Crystal, Symmetry, Functional, Remark, Result
hexagonal Mg2Ga2O5, "P6_3/mmc, #194", MACE-MPA-0 (machine-learned potential), -, cell volume per atom 11.3 Å³/atom
orthorhombic La4Rh2Ir, "Fdd2, #43", r2SCAN, -, shear modulus μ 16.6 GPa; Young modulus 45.4 GPa; transverse contraction ratio 0.37; calculated density 7.91 g/cm3; bulk modulus 57.8 GPa; A^U 0.55
tetragonal YTaCo4B4, "P4/mmm, #123", r2SCAN+rVV10, -, density of states within about 0.4 eV of the Fermi energy 0.474 states/eV per atom
ZrC(100)/1L-α-In2Se3 (octahedral In down) contact, -, r2SCAN+rVV10 with HSE06 band edges, "this method failed a lab check: a barrier's change between two contacts, against spectra", n-type SBH -0.522 eV; p-type SBH 2.06 eV